Calculated properties

alpha-GaPO4 [P3121]; r²SCAN shifted to the HSE06 gap; energy at which direct absorption first reaches 1 per micrometre 7.60 eV; computed absorption onset relative to the band gap 0.92 eV; energy at which direct absorption first reaches 10 per micrometre 8.09 eV; direct optical absorption coefficient α at λ = 589 nm 0.00 per μm; theoretical maximum power conversion efficiency of a 0.5 μm thick solar cell from direct absorption 0.0 %
C10H24CuN4O14 [P-1]; r²SCAN+rVV10 shifted to the HSE06 gap; energy at which direct absorption first reaches 1 per micrometre 5.93 eV; computed absorption onset relative to the band gap 1.40 eV; energy at which direct absorption first reaches 10 per micrometre 6.16 eV; direct optical absorption coefficient α at λ = 589 nm 0.00 per μm; theoretical maximum power conversion efficiency of a 0.5 μm thick solar cell from direct absorption 0.0 %
Na₃Pm₂BiSe₆ [C2/m, monoclinic]; r²SCAN+rVV10 shifted to the HSE06 gap (remark: 4f levels left out); energy at which direct absorption first reaches 1 per micrometre 3.35 eV; computed absorption onset relative to the band gap 0.33 eV; energy at which direct absorption first reaches 10 per micrometre 3.50 eV; direct optical absorption coefficient α at λ = 589 nm 0.00 per μm; theoretical maximum power conversion efficiency of a 0.5 μm thick solar cell from direct absorption 1.8 %
Hg₂P₂O₇·2H₂O [P-1, triclinic]; r²SCAN shifted to the HSE06 gap; energy at which direct absorption first reaches 1 per micrometre 4.31 eV; computed absorption onset relative to the band gap 0.54 eV; energy at which direct absorption first reaches 10 per micrometre 5.50 eV; direct optical absorption coefficient α at λ = 589 nm 0.00 per μm; theoretical maximum power conversion efficiency of a 0.5 μm thick solar cell from direct absorption 0.0 %
ZnSnO₃ [R-3c, rhombohedral]; r²SCAN shifted to the HSE06 gap; energy at which direct absorption first reaches 1 per micrometre 3.51 eV; computed absorption onset relative to the band gap 0.35 eV; energy at which direct absorption first reaches 10 per micrometre 4.35 eV; direct optical absorption coefficient α at λ = 589 nm 0.00 per μm; theoretical maximum power conversion efficiency of a 0.5 μm thick solar cell from direct absorption 1.3 %
CsSr₂UO₅ [Immm, orthorhombic]; r²SCAN+U shifted to the HSE06 gap; energy at which direct absorption first reaches 1 per micrometre 5.21 eV; computed absorption onset relative to the band gap 1.47 eV; energy at which direct absorption first reaches 10 per micrometre 5.57 eV; direct optical absorption coefficient α at λ = 589 nm 0.00 per μm; theoretical maximum power conversion efficiency of a 0.5 μm thick solar cell from direct absorption 0.0 %
MgGa₂SnO₆ [R3, rhombohedral]; r²SCAN shifted to the HSE06 gap; energy at which direct absorption first reaches 1 per micrometre 4.51 eV; computed absorption onset relative to the band gap 0.21 eV; energy at which direct absorption first reaches 10 per micrometre 5.25 eV; direct optical absorption coefficient α at λ = 589 nm 0.00 per μm; theoretical maximum power conversion efficiency of a 0.5 μm thick solar cell from direct absorption 0.0 %
C₁₆H₁₅NO₄S [P-1, triclinic]; r²SCAN+rVV10 shifted to the HSE06 gap; energy at which direct absorption first reaches 1 per micrometre 4.02 eV; computed absorption onset relative to the band gap 0.05 eV; energy at which direct absorption first reaches 10 per micrometre 4.40 eV; direct optical absorption coefficient α at λ = 589 nm 0.00 per μm; theoretical maximum power conversion efficiency of a 0.5 μm thick solar cell from direct absorption 0.0 %
RbZnBr3 [Cmc21]; r²SCAN+rVV10 shifted to the HSE06 gap; energy at which direct absorption first reaches 1 per micrometre 4.87 eV; computed absorption onset relative to the band gap 0.06 eV; energy at which direct absorption first reaches 10 per micrometre 5.49 eV; direct optical absorption coefficient α at λ = 589 nm 0.00 per μm; theoretical maximum power conversion efficiency of a 0.5 μm thick solar cell from direct absorption 0.0 %
Li2NpMo2O10 [P-1]; r²SCAN shifted to the HSE06 gap; energy at which direct absorption first reaches 1 per micrometre 5.13 eV; computed absorption onset relative to the band gap 1.27 eV; energy at which direct absorption first reaches 10 per micrometre 5.31 eV; direct optical absorption coefficient α at λ = 589 nm 0.00 per μm; theoretical maximum power conversion efficiency of a 0.5 μm thick solar cell from direct absorption 0.0 %
Li3MnFe2(BO3)3 [P1]; r²SCAN+U shifted to the HSE06 gap; energy at which direct absorption first reaches 1 per micrometre 4.17 eV; computed absorption onset relative to the band gap 0.64 eV; energy at which direct absorption first reaches 10 per micrometre 5.90 eV; direct optical absorption coefficient α at λ = 589 nm 0.00 per μm; theoretical maximum power conversion efficiency of a 0.5 μm thick solar cell from direct absorption 0.1 %
Rb₂FeGeF₆ [Immm, orthorhombic]; r²SCAN+U shifted to the HSE06 gap; energy at which direct absorption first reaches 1 per micrometre 4.82 eV; computed absorption onset relative to the band gap 0.80 eV; energy at which direct absorption first reaches 10 per micrometre 5.30 eV; direct optical absorption coefficient α at λ = 589 nm 0.00 per μm; theoretical maximum power conversion efficiency of a 0.5 μm thick solar cell from direct absorption 0.0 %